{"compound": "AmTc2O8", "space_group": "P-3m1", "method": "r2SCAN+rVV10", "reflectance at a wavelength of 450 nm [%]": 16, "reflectance at a wavelength of 550 nm [%]": 18, "reflectance at a wavelength of 633 nm [%]": 13, "reflectance at a wavelength of 650 nm [%]": 11}